Computed values

compound	symmetry	case	theory	atomic volume [Å^3/atom]
monoclinic C1 Ga2 Mn2 Sc2	#12	under 5 GPa	r2SCAN	14
monoclinic As2 P1 Sr1	#12	-	r2SCAN	24
V3MoO6	R3	-	r²SCAN+U	11
tetragonal Ba1 Ir1 Rh1 Sb2	#119	-	r²SCAN+rVV10	24